RS-DDH run on ordered BeS0.5Se0.5 in I-42d, tetragonal finished: calculated Eg^dir = 3.941 eV
HSE run on SrPt2GeSi in P4/nmm, tetragonal finished: calculated band gap Eg = 0.00 eV
r²SCAN + SOC run on Sc3CrC4 in Immm, orthorhombic finished: Cr orbital magnetic moment (spin quantization axis along [1 0 0]) = -0.015 μ_B
GFN1-xTB (tight binding) run on anti-rutile Ti2N, -3% (110) biaxial strain, out-of-plane dimension fixed finished: energy difference ΔE with respect to the unstrained lattice = 29.75 meV atom⁻¹, half-trace of the in-plane stress tensor (compression negative) = -14.23 GPa